DFT results

Q: What does DFT-HSE06 give for the Co2CaB2N (100) surface (I4/mmm) (t_film = 6.9 Å) (remark: doubtful: it includes the strain energy of another functional's geometry)?
A: The surface energy is 1.43 J/m².

Task: estimate the DFT-r2SCAN result for CuNa2F5 (Imm2).
Answer: sodium electric field gradient (Vzz) -0.75 ×10²¹ V/m², Na quadrupolar asymmetry parameter ηQ 0.71, unsigned quadrupole coupling constant (QCC) of Na 1.90 MHz, highest pure quadrupole resonance frequency of sodium 1.03 MHz, copper electric field gradient (Vzz) 8.49 ×10²¹ V/m² and Cu quadrupolar asymmetry parameter ηQ 0.37

Q: What does DFT-r2SCAN give for AuPd6Ba2Ge (C2/m)?
A: The unsigned quadrupole coupling constant (QCC) of Ge is 62.7 MHz and the highest pure quadrupole resonance frequency of germanium is 10.4 MHz.

Q: What does r²SCAN with HSE06 band edges give for crystalline Zr3HfN4/amorphous ZrO2, interfacial oxygen 2 nm⁻² (remark: a learned potential made the glass; doubtful)?
A: The hole barrier height is 4.086 eV.

Task: estimate the r²SCAN+rVV10 result for Ac4SeS5 (Immm).
Answer: shortest Ac–S bond length 2.89 Å and shortest Ac–Se bond length 3.12 Å

Task: estimate the r²SCAN+rVV10 result for the (10-1) surface of C22H18CuN10O14S4 (P-1) (ending in 2 H (out of OH2) over S, C, O (out of OH2) and C, from the bulk band edges).
Answer: E_vac − E_CBM 4.14 eV

Task: estimate the r²SCAN + SOC result for ScNi8 (I4/mmm).
Answer: scandium orbital moment m_orb for S ∥ c -0.004 μ_B and Sc orbital moment for magnetization along the a axis -0.004 μ_B

Q: What does DFT-HSE06 give for TiNp3K4S8 (R-3m)?
A: The calculated energy band gap is 0.93 eV.

Task: estimate the DFT-PBEsol result for a (001)-oriented film of ferrous fluoride (~10 Å thick, outermost F replaced by Br).
Answer: E_vac − E_CBM 5.37 eV

Q: What does DFT-r2SCAN give for ScBe13 (Fm-3c)?
A: The reflectivity (450 nm) is 47 %, the reflectivity (550 nm) is 49 %, the reflectivity (633 nm) is 49 % and the reflectivity (650 nm) is 49 %.

Task: estimate the DFT-r2SCAN result for Ga5ZnCo2 (P42/m).
Answer: Curie point temperature 132 K, MFA critical temperature Tc 167 K, Weiss constant θ 167 K and width of the magnon spectrum 266 meV

Task: estimate the DFT-r2SCAN result for In8Ag3La3 (Immm).
Answer: density of states at the Fermi energy 0.22 per eV per atom

Q: What does r²SCAN+rVV10 give for InSr3P (C2/m)?
A: The bulk modulus K is 22 GPa.

Q: What does r²SCAN with the coupling to phonons give for Ti2RuRh (Fm-3m) (spin-orbit: if heavy)?
A: The γ (r2SCAN, with SOC correction if any) is 13.98 mJ/(mol K²).

Task: estimate the r²SCAN+rVV10 result for MgO(100) [Fm-3m] on top of SrZrO3(100) [Pm-3m].
Answer: interface separation energy 1.93 J/m², minimum distance across the interface d_min 2.21 Å and potential step due to the interface dipole 0.471 eV

Q: What does r²SCAN+rVV10 with HSE06 band edges give for the point defect In_Cd in AlCd2AgTe4 (I-42m) (defect formation energy minimized over growth conditions)?
A: The ΔEf(q = +1) with the Fermi energy at the VBM is -0.56 eV and the ΔEf(q = -1) with the Fermi energy at the VBM is 2.64 eV.

Q: What does DFT-r2SCAN give for Al3ZnAu4Sr2 (P-4m2)?
A: The ρλ along the worst axis is 23.6 ×10⁻¹⁶ Ω m².

Q: What does r²SCAN with HSE06 band edges give for the point defect Ge_Ta in GeTa2O6 (Cc) (4a site, fractional coordinates 0.16, 0.25, 0.37, growth limit where the defect forms most readily) (remark: further charges may be stable)?
A: The ΔEf(q = +1) with the Fermi energy at the VBM is 1.25 eV, the ΔEf(q = 0) with the Fermi energy at the VBM is 1.44 eV and the ΔEf(q = -1) with the Fermi energy at the VBM is 2.46 eV.

Task: estimate the r²SCAN+rVV10 result for BaSrZnS3 (Pnma).
Answer: electron DOS effective mass 0.52 m_0, NC (300 K) 9.5e+18 per cm³, energy separation between the two lowest conduction bands 0.08 eV, hole effective mass mp* 1.5 m_0, m*_DOS,h 2.1 m_0 and Nv at 300 K 7.9e+19 per cm³

Task: estimate the DFT-HSE06 result for La2ZrO5 (Pnma).
Answer: calculated energy band gap 5.21 eV

Q: What does DFT-r2SCAN give for SrBiBS4 (P21/m)?
A: The mean Sr Bader volume is 19.2 Å^3, the mean Bi Bader volume is 21.1 Å^3, the mean B Bader volume is 3.7 Å^3 and the mean S Bader volume is 27.4 Å^3.

Q: What does r²SCAN with HSE06 band edges give for Cu on Zn's site in Ca2CuZn2P3 (P63/mmc) (in the growth that favours it most) (remark: further charges may be stable)?
A: The formation energy with the Fermi level at midgap is -0.47 eV.

Task: estimate the r²SCAN+U result for Ca2CoScO6 (P21/c).
Answer: cobalt 3d occupation number per atom 6.7, cobalt 3d band centre (filled states only, valence band top at zero) -4.65 eV, scandium 3d occupation number per atom 1.3, scandium 3d band centre (filled states only, valence band top at zero) -2.47 eV, oxygen 2p occupation number per atom 5.0 and oxygen 2p band centre (filled states only, valence band top at zero) -1.88 eV

Task: estimate the r²SCAN+rVV10 result for the MoTi4 (100) surface (I4/m) (t_film = 7.2 Å).
Answer: electronic DOS in a window of about ±0.2 eV centered on the Fermi energy 1.361 states/eV per atom